DFT results

## film of cubic Si (100) on orthorhombic InPO4 (011)
r²SCAN+rVV10 results
work per unit area to separate the interface into two free surfaces: 1.98 J/m^2
shortest interfacial contact distance: 1.68 angstrom
interface dipole Δ: -1.16 eV

## film of cubic ZrO2 (110) on cubic MnS (100)
r²SCAN+rVV10 results
work per unit area to separate the interface into two free surfaces: 1.54 J/m^2
shortest interfacial contact distance: 2.13 angstrom
interface dipole Δ: -1.35 eV

## film of cubic V3Ge (100) on cubic Ta (100)
r²SCAN+rVV10 results
work per unit area to separate the interface into two free surfaces: 4.93 J/m^2
shortest interfacial contact distance: 2.66 angstrom
contact potential difference V_CPD: -0.215 eV

## film of cubic ThN (111) on hexagonal Tc (0001), fit 3
r²SCAN+rVV10 results
work per unit area to separate the interface into two free surfaces: 3.79 J/m^2
shortest interfacial contact distance: 2.78 angstrom
contact potential difference V_CPD: -1.04 eV

## film of cubic Pb (100) on hexagonal YInO3 (10-10), fit 2
r²SCAN+rVV10 results
remark: this method failed a lab check: work of separation
work per unit area to separate the interface into two free surfaces: 0.817 J/m^2

## film of rhombohedral RbLuS2 (10-14) on hexagonal LaBr3 (10-10)
r²SCAN+rVV10 results
work per unit area to separate the interface into two free surfaces: 0.340 J/m^2
shortest interfacial contact distance: 2.82 angstrom
interface dipole Δ: -1.11 eV

## film of hexagonal Mg (0001) on orthorhombic AuSn4 (010)
r²SCAN+rVV10 results
work per unit area to separate the interface into two free surfaces: 1.11 J/m^2
shortest interfacial contact distance: 2.60 angstrom
contact potential difference V_CPD: -0.465 eV

## P42/nmc HfO2(001) on Cmc21 Si2N2O(110)
r²SCAN+rVV10 results
work per unit area to separate the interface into two free surfaces: 2.82 J/m^2
shortest interfacial contact distance: 1.66 angstrom
interface dipole Δ: -0.15 eV

## film of tetragonal SnO (001) on cubic BP (110)
r²SCAN+rVV10 results
work per unit area to separate the interface into two free surfaces: 0.816 J/m^2
shortest interfacial contact distance: 2.32 angstrom
interface dipole Δ: -1.55 eV

## film of trigonal PtTe2 (0001) on cubic SrF2 (111)
r²SCAN+rVV10 results
remark: this method failed a lab check: work of separation
work per unit area to separate the interface into two free surfaces: 0.307 J/m^2

## film of tetragonal TeO2 (100) on tetragonal ZrGeO4 (001)
r²SCAN+rVV10 results
work per unit area to separate the interface into two free surfaces: 0.529 J/m^2
shortest interfacial contact distance: 2.13 angstrom
interface dipole Δ: -0.584 eV

## Ni (111)/rutile-type GeO2 (110) interface
r²SCAN+rVV10 results
remark: this method failed a lab check: a work of adhesion's change between two substrates
reversible work per unit area to separate the interface into two free surfaces: 1.58 J/m^2
effective work of adhesion min(W_sep, 2γ_metal): 1.58 J/m^2
angle of contact: 111 degrees

## film of orthorhombic YF3 (010) on cubic Cu3NbS4 (110)
r²SCAN+rVV10 results
work per unit area to separate the interface into two free surfaces: 0.470 J/m^2
shortest interfacial contact distance: 2.00 angstrom
interface dipole Δ: -0.262 eV

## Fm-3m Co2MnAl(100) on Fm-3m InTe(100)
r²SCAN+rVV10 results
work per unit area to separate the interface into two free surfaces: 2.09 J/m^2
shortest interfacial contact distance: 2.40 angstrom
contact potential difference V_CPD: -0.04 eV

## film of trigonal MgBr2 (0001) on rhombohedral Ca2AsI (0001)
r²SCAN+rVV10 results
work per unit area to separate the interface into two free surfaces: 0.104 J/m^2
shortest interfacial contact distance: 3.69 angstrom
interface dipole Δ: 0.0437 eV

## film of cubic CoSi2 (111) on monoclinic LuNbO4 (110), fit 3
r²SCAN+rVV10 results
remark: this method failed a lab check: work of separation
work per unit area to separate the interface into two free surfaces: 1.15 J/m^2

## P63/mmc LiO(11-20) on Fd-3m Si(110)
r²SCAN+rVV10 results
work per unit area to separate the interface into two free surfaces: 5.38 J/m^2
shortest interfacial contact distance: 1.64 angstrom
interface dipole Δ: -2.75 eV

## film of cubic MgO (100) on cubic CsF (100)
r²SCAN+rVV10 results
work per unit area to separate the interface into two free surfaces: 0.457 J/m^2
shortest interfacial contact distance: 2.24 angstrom
interface dipole Δ: 2.56 eV

## film of tetragonal NbBO4 (110) on trigonal SrSb2O6 (11-20)
r²SCAN+rVV10 results
work per unit area to separate the interface into two free surfaces: 1.65 J/m^2
shortest interfacial contact distance: 1.88 angstrom
interface dipole Δ: 1.10 eV

## R-3m TlBiS2(0001) on F-43m GaAs(111)B
r²SCAN+rVV10 results
work per unit area to separate the interface into two free surfaces: 0.510 J/m^2
shortest interfacial contact distance: 2.39 angstrom
interface dipole Δ: -1.55 eV

## film of cubic ScAuSn (100) on tetragonal CaHI (001)
r²SCAN+rVV10 results
work per unit area to separate the interface into two free surfaces: 0.31 J/m^2
shortest interfacial contact distance: 3.11 angstrom
interface dipole Δ: 0.59 eV

## Fm-3m RbCl(100) on Pm-3m CsPbF3(110), fit 2
r²SCAN+rVV10 results
work per unit area to separate the interface into two free surfaces: 0.276 J/m^2
shortest interfacial contact distance: 2.74 angstrom
interface dipole Δ: -0.183 eV

## film of cubic RuS2 (100) on orthorhombic Sr3Sn2O7 (100)
r²SCAN+rVV10 results
work per unit area to separate the interface into two free surfaces: 0.983 J/m^2
shortest interfacial contact distance: 2.56 angstrom
interface dipole Δ: 2.09 eV

## R-3m MoB2(10-11) on Fm-3m SrTe(100)
r²SCAN+rVV10 results
remark: this method failed a lab check: work of separation
work per unit area to separate the interface into two free surfaces: 1.30 J/m^2